{"compound": "YNiGa3", "space_group": "Cmmm", "method": "LAK", "unit-cell volume (20 atoms) [Å³]": 375.3}
{"compound": "rutile HfO2", "space_group": "P42/mnm", "method": "DFT (PBE)", "unit-cell volume [Å³]": 77.03, "number of formula units Z": 2}
{"compound": "Sr4PdPt3As4", "space_group": "C2", "method": "MACE-MPA-0 (machine-learned potential)", "unit-cell volume (Z = 2) [Å³]": 572.4}
{"compound": "PbSnZnTe3", "space_group": "Imm2", "method": "DFT (PBEsol)", "unit-cell volume (Z = 2) [Å³]": 345.2, "volume per atom [Å³]": 28.77}
{"compound": "Sc3CoRuNi", "space_group": "I4/mmm", "method": "DFT (PBEsol)", "unit-cell volume [Å³]": 365.3, "number of formula units Z": 4}
{"compound": "Hg2Zn3S4Se", "space_group": "I-4m2", "method": "PET-OMat-S (machine-learned potential)", "unit-cell volume [Å³]": 468.2, "number of formula units Z": 2}
{"compound": "δ-Ni2Al3", "space_group": "P-3m1", "method": "hybrid DFT (HSE06)", "unit-cell volume (Z = 1) [Å³]": 67.54}
{"compound": "ZrCo2Ga3", "space_group": "Cmcm", "method": "DFT (r2SCAN)", "unit-cell volume (24 atoms) [Å³]": 349.9}
{"compound": "GeSbH4Cl3", "space_group": "P1", "method": "r2SCAN+D4", "unit-cell volume [Å³]": 183.7, "number of atoms in the cell": 9}
{"compound": "Al2Cd", "space_group": "I4/mmm", "method": "PET-OMAD-S (machine-learned potential)", "unit-cell volume [Å³]": 108.8, "number of atoms in the cell": 6}
{"compound": "Y2SbSe", "space_group": "P4/mmm", "method": "hybrid DFT (HSE06)", "unit-cell volume (Z = 1) [Å³]": 107.1}
{"compound": "Hg3Zn3Se4Te2", "space_group": "P3m1", "method": "PET-OMAD-S (machine-learned potential)", "unit-cell volume (12 atoms) [Å³]": 328.4}
{"compound": "monoclinic double perovskite Sr2CoWO6", "method": "r2SCAN+U", "unit-cell volume [Å³]": 250.0, "number of atoms in the cell": 20}
{"compound": "LiYS2", "space_group": "P4/mmm", "method": "vdW-DF-cx", "unit-cell volume [Å³]": 79.40, "number of atoms in the cell": 4, "volume per atom [Å³]": 19.85}
{"compound": "Cu2BiScSe4", "space_group": "Amm2", "method": "PET-OMat-S+D3(BJ) (machine-learned potential)", "unit-cell volume [Å³]": 389.0, "number of atoms in the cell": 16}
{"compound": "Li5ZnCu", "space_group": "C2", "method": "PET-OMat-S (machine-learned potential)", "remark": "doubtful: it relaxed to a cell whose proportions differ from the given one's by over 8%", "unit-cell volume [Å³]": 214.8, "number of formula units Z": 2}